Simulation summary

According to GGA-PBE, Co3PdSb8 in R-3 has a calculated gap between occupied and unoccupied bands at the sampled k-points (may overestimate the band gap, reported as 0 below 0.1 eV) of 0.00 eV.
According to r2SCAN, harmonic, CaH6ScTc in F-43m has a frequency of the lowest-lying optic mode at the Brillouin-zone centre (r²SCAN, imaginary taken as negative) of 135 cm-1, a maximum Γ-point phonon frequency ω_max (r²SCAN, no non-analytic term correction) of 1823 cm-1, a softest cell-doubling zone-boundary phonon in r2SCAN (imaginary frequencies given as negative) of 91 cm-1, a r2SCAN imaginary soft-mode frequency (most negative value, 0 if none) of 0 cm-1, a maximum phonon wavenumber at the r2SCAN level of 1824 cm-1 and a r²SCAN mean phonon frequency of 738 cm-1.
According to HSE, Cl2OTh in P63/mmc has a calculated minimum direct band gap of 5.05 eV.
At the r²SCAN level, Pd2SnTh2 in C2/c shows an E_f of -0.77 eV/atom.
According to linear response in PBEsol, ThSn2 in Cmcm has a λe-ph of 0.22.
At the r2SCAN+U level, In3Li3Ni2O8 in C2 shows an E_f of -1.80 eV/atom.
At the r²SCAN level, VWPt2 in Pmm2 shows a bulk modulus of 291 GPa.
According to r²SCAN, HfH3 in Pm-3n has a ρ of 11.04 g/cm^3, an E_hull (compound itself excluded from the hull) of 86 meV/atom and a DOS at EF of 0.18 per eV per atom.
According to GGA-PBEsol, B3 beryllium telluride ((110) plane strained biaxially by +1.2%) has a ΔE vs. the undeformed cell of 2.343 meV/atom and an average in-plane stress (tensile positive) of 1.581 GPa.
At the HSE level, InLiP2Se6 in P-31c shows a calculated minimum direct band gap of 2.20 eV.
According to r2SCAN+rVV10, beta-Nb2C in P-31m has an atomic volume of 14.0 A^3/atom.
At the GGA-PBEsol level, T2-MgAl2C2 in P-3m1 shows a calculated min. direct gap of 2.938 eV.
According to r2SCAN+rVV10, GeNF in Pca21 has a net magnetization of 0.00 Bohr magnetons per atom.
According to MACE-MPA-0 (machine-learned potential), BaCaC2O6 in R-3m has a lowest optical phonon frequency at Γ (imaginary shown as negative) of -100.1 cm-1.
According to r²SCAN, Hf3Ni2Sc in Fmm2 has a flat-surface absorptance averaged over the solar spectrum of 37 %, a −ε1/ε2 at 633 nm of 0.30, a 633 nm reflectivity of 61 %, a daylight transmittance at a film thickness of 10 nm of 24 %, a difference in %R between polarizations (λ = 633 nm) of 7 points and a mean interband contribution to Im ε between 800 and 2500 nm of 49.2.
At the r²SCAN level, Co substituting for Si (site 1 of 3) in Ni4GeSi3 in Pm (1 in 12) shows a DOS near EF (about ±0.4 eV) of 0.291 states/eV per atom, a DOS spin polarization near EF of -6.48 %, a total magnetization of the cell of 2.152 Bohr magnetons and a largest local magnetic moment (spin contribution) of 1.931 Bohr magnetons.